Computed values

compound  space group  case  theory  result
Ba2CN2Br2  C2/m  (0 1 0) slab, 4.6 Å slab  r²SCAN  surface electron affinity χ 1.5 eV
cubic lead scandium tantalate  -  (1 1 0) slab, top layer a half-occupied layer of O, then Pb2ScTaO2, from the bulk band edges  r²SCAN  surface electron affinity χ 3.0 eV
Hf2ZrSnS8  Pm  two-dimensional (2D) nanosheet, 2 monolayers  r2SCAN+rVV10  surface electron affinity χ 5.7 eV
erniggliite (Tl2SnAs2S6)  -  (10-11) slab, top layer S, then Tl, from the bulk band edges  r2SCAN+rVV10  surface electron affinity χ 4.6 eV
C6H12CaMnO12  C2/c  (1 0 -1) slab, top layer H (out of 3 H), then 2 H (out of 3 H) and C, from the bulk band edges  r2SCAN+U+rVV10  surface electron affinity χ 2.1 eV
CsCaMnCl6  C2  (1 0 0) slab, 3.5 Å slab  GGA-PBEsol  surface electron affinity χ 5.4 eV
PtSe  P42/mmc  (102) surface, ending in half a plane of Pt over PtSe2, from the bulk band edges  HSE  surface electron affinity χ 5.0 eV
HfSn2PtSe8  -  sheet  BEEF-vdW  electron affinity χ 5.1 eV
magnesium metatitanate (MgTiO3)  P-1  (1 0 0) slab, 10.0 Å slab  GGA-PBEsol  surface electron affinity χ 2.1 eV
Tl2Au2P2Se6  C2/m  (110) surface, ending in Se over Tl, from the bulk band edges  HSE  surface electron affinity χ 4.0 eV
plutonium triiodide (PuI3)  Cmcm  two-dimensional (2D) nanosheet, 2 monolayers  MVS  surface electron affinity χ 4.5 eV
SnZrO3  R-3  two-dimensional (2D) nanosheet, 1 monolayer  TASK  surface electron affinity χ 1.8 eV